[LAK] SrZn2P2 (P-3m1): net moment per formula unit = 0.00 μB
[MS2] Mo2S3 (P21/m): magnetic moment per formula unit = 0.1 μB
[DFT (r2SCAN)] FePbGe (P42/mcm) (remark: another spin order may be lower): magnetic moment = 2.6 μB per formula unit
[DFT (r2SCAN)] RaLaAlO4 (P212121): magnetic moment = 0.00 μB/formula unit
[hybrid DFT (HSE06)] Fe2PtAl3 (P4/mmm): magnetic moment = 0.11 μB per formula unit
[r²SCAN+U] tetragonal calcium manganite: magnetic moment = 0.00 μB/formula unit
[DFT (r2SCAN)] CaZrAs2 (R-3m): net magnetic moment = 0.00 μB per formula unit
[r²SCAN+U] PbCu7W8O32 (P1): total magnetic moment per formula unit = 1.00 μB